Task: estimate the r2SCAN+U result for alpha-FeSO₄ (space group Cmcm, No. 63) (at 300 K).
Answer: a-axis phonon thermal conductivity κph 6.8 W/m-K, phonon thermal conductivity along b 5.0 W/m-K and lattice part of the thermal conductivity along c 4.9 W/m-K

Task: estimate the r2SCAN+U result for monoclinic Y₂MnCrO₆ (space group P2₁/c, No. 14) (at 600 K).
Answer: lattice thermal conductivity (kL) 3.8 W/m-K, κ_lat without phonon-isotope scattering 3.8 W/m-K, phonon thermal conductivity for a grain size of 100 nm 3.1 W/m-K, phonon thermal diffusivity 1.1 mm²/s, volumetric specific heat at constant volume 3.47 MJ/(m³ K) and anharmonic phonon line width in % of frequency (heat-capacity-weighted average) 3.4